Calculated properties

| formula | space group | functional | result |
|---|---|---|---|
| Ca2PtO4 | Pbam | r2SCAN meta-GGA | root-mean-square displacement of Ca along one axis at 0 K 0.045 Å; root-mean-square displacement of Pt along one axis at 0 K 0.025 Å; root-mean-square displacement of O along one axis at 0 K 0.053 Å |
| CuAu-ordered GaAlAs2 | P-4m2 | r2SCAN meta-GGA | root-mean-square displacement of Ga along one axis at 0 K 0.043 Å; root-mean-square displacement of Al along one axis at 0 K 0.051 Å; root-mean-square displacement of As along one axis at 0 K 0.040 Å |
| GeRuS | Pmn2$_1$ | r2SCAN meta-GGA | root-mean-square displacement of Ge along one axis at 0 K 0.037 Å; root-mean-square displacement of Ru along one axis at 0 K 0.030 Å; root-mean-square displacement of S along one axis at 0 K 0.042 Å |
| SrNiSi$_2$O$_6$ | C2/c | r2SCAN+U | root-mean-square displacement of Sr along one axis at 0 K 0.040 Å; root-mean-square displacement of Ni along one axis at 0 K 0.039 Å; root-mean-square displacement of Si along one axis at 0 K 0.040 Å; root-mean-square displacement of O along one axis at 0 K 0.054 Å |
| CsNp(PO$_4$)$_2$ | P$\bar{3}$ | r2SCAN meta-GGA | root-mean-square displacement of Cs along one axis at 0 K 0.052 Å; root-mean-square displacement of Np along one axis at 0 K 0.032 Å; root-mean-square displacement of P along one axis at 0 K 0.045 Å; root-mean-square displacement of O along one axis at 0 K 0.067 Å |
| inverse perovskite LiBaH$_3$ | - | r2SCAN meta-GGA | root-mean-square displacement of Li along one axis at 0 K 0.087 Å; root-mean-square displacement of Ba along one axis at 0 K 0.038 Å; root-mean-square displacement of H along one axis at 0 K 0.150 Å |
| Sc3GaN | Pm-3m | r2SCAN meta-GGA | root-mean-square displacement of Sc along one axis at 0 K 0.044 Å; root-mean-square displacement of Ga along one axis at 0 K 0.043 Å; root-mean-square displacement of N along one axis at 0 K 0.051 Å |
| Zn$_2$AuGaTe$_4$ | I$\bar{4}$2m | r2SCAN+rVV10 | root-mean-square displacement of Zn along one axis at 0 K 0.051 Å; root-mean-square displacement of Au along one axis at 0 K 0.046 Å; root-mean-square displacement of Ga along one axis at 0 K 0.046 Å; root-mean-square displacement of Te along one axis at 0 K 0.040 Å |
| Zn$_3$GaB$_6$PO$_{12}$ | R3m | r2SCAN meta-GGA | root-mean-square displacement of Zn along one axis at 0 K 0.041 Å; root-mean-square displacement of Ga along one axis at 0 K 0.037 Å; root-mean-square displacement of B along one axis at 0 K 0.048 Å; root-mean-square displacement of P along one axis at 0 K 0.045 Å; root-mean-square displacement of O along one axis at 0 K 0.049 Å |
| Cs$_2$CeBr$_4$Cl$_2$ | C2/m | r2SCAN+rVV10 | root-mean-square displacement of Cs along one axis at 0 K 0.054 Å; root-mean-square displacement of Ce along one axis at 0 K 0.040 Å; root-mean-square displacement of Br along one axis at 0 K 0.057 Å; root-mean-square displacement of Cl along one axis at 0 K 0.073 Å |
| La$_3$FeGaS$_7$ | P6$_3$ | r2SCAN meta-GGA | root-mean-square displacement of La along one axis at 0 K 0.038 Å; root-mean-square displacement of Fe along one axis at 0 K 0.051 Å; root-mean-square displacement of Ga along one axis at 0 K 0.043 Å; root-mean-square displacement of S along one axis at 0 K 0.053 Å |
| Hf$_3$SnO$_8$ | P2 | r2SCAN meta-GGA | root-mean-square displacement of Hf along one axis at 0 K 0.028 Å; root-mean-square displacement of Sn along one axis at 0 K 0.029 Å; root-mean-square displacement of O along one axis at 0 K 0.053 Å |
| Pb(N$_3$)Cl | P2$_1$/m | r2SCAN meta-GGA | root-mean-square displacement of Pb along one axis at 0 K 0.043 Å; root-mean-square displacement of N along one axis at 0 K 0.070 Å; root-mean-square displacement of Cl along one axis at 0 K 0.060 Å |
| LaAgO$_2$ | P6$_3$/mmc | r2SCAN meta-GGA | root-mean-square displacement of Ag along one axis at 0 K 0.049 Å; root-mean-square displacement of La along one axis at 0 K 0.036 Å; root-mean-square displacement of O along one axis at 0 K 0.059 Å |
| KLiMnO$_2$ | C2/m | r2SCAN+U | root-mean-square displacement of K along one axis at 0 K 0.062 Å; root-mean-square displacement of Li along one axis at 0 K 0.078 Å; root-mean-square displacement of Mn along one axis at 0 K 0.046 Å; root-mean-square displacement of O along one axis at 0 K 0.063 Å |
| Zn$_3$BeS$_4$ | I$\bar{4}$2m | r2SCAN meta-GGA | root-mean-square displacement of Zn along one axis at 0 K 0.046 Å; root-mean-square displacement of Be along one axis at 0 K 0.068 Å; root-mean-square displacement of S along one axis at 0 K 0.048 Å |
| CaMgNiH$_4$ | P2$_1$3 | r2SCAN meta-GGA | root-mean-square displacement of Ca along one axis at 0 K 0.059 Å; root-mean-square displacement of Mg along one axis at 0 K 0.058 Å; root-mean-square displacement of Ni along one axis at 0 K 0.044 Å; root-mean-square displacement of H along one axis at 0 K 0.147 Å |
| CsCl-type YbRh | - | r2SCAN meta-GGA | root-mean-square displacement of Yb along one axis at 0 K 0.033 Å; root-mean-square displacement of Rh along one axis at 0 K 0.039 Å |
| Ca2GaGeN | P21/m | r2SCAN meta-GGA | root-mean-square displacement of Ca along one axis at 0 K 0.051 Å; root-mean-square displacement of Ga along one axis at 0 K 0.043 Å; root-mean-square displacement of Ge along one axis at 0 K 0.044 Å; root-mean-square displacement of N along one axis at 0 K 0.062 Å |
| alpha-SrBr$_2$ | - | r2SCAN+rVV10 | root-mean-square displacement of Sr along one axis at 0 K 0.048 Å; root-mean-square displacement of Br along one axis at 0 K 0.051 Å |
| Ca$_4$MgTe$_5$ | R$\bar{3}$m | r2SCAN+rVV10 | root-mean-square displacement of Ca along one axis at 0 K 0.054 Å; root-mean-square displacement of Mg along one axis at 0 K 0.069 Å; root-mean-square displacement of Te along one axis at 0 K 0.040 Å |
| RbGaPH | P3m1 | r2SCAN meta-GGA | root-mean-square displacement of Rb along one axis at 0 K 0.056 Å; root-mean-square displacement of Ga along one axis at 0 K 0.045 Å; root-mean-square displacement of P along one axis at 0 K 0.053 Å; root-mean-square displacement of H along one axis at 0 K 0.141 Å |
| Zn3MnFe8O16 | P-4m2 | r2SCAN+U | root-mean-square displacement of Zn along one axis at 0 K 0.040 Å; root-mean-square displacement of Mn along one axis at 0 K 0.041 Å; root-mean-square displacement of Fe along one axis at 0 K 0.039 Å; root-mean-square displacement of O along one axis at 0 K 0.052 Å |
| Hf$_2$TlC | P6$_3$/mmc | r2SCAN meta-GGA | root-mean-square displacement of Hf along one axis at 0 K 0.027 Å; root-mean-square displacement of Tl along one axis at 0 K 0.033 Å; root-mean-square displacement of C along one axis at 0 K 0.051 Å |
| Mg$_2$BN$_2$Cl | Pbca | r2SCAN meta-GGA | root-mean-square displacement of Mg along one axis at 0 K 0.059 Å; root-mean-square displacement of B along one axis at 0 K 0.059 Å; root-mean-square displacement of N along one axis at 0 K 0.057 Å; root-mean-square displacement of Cl along one axis at 0 K 0.059 Å |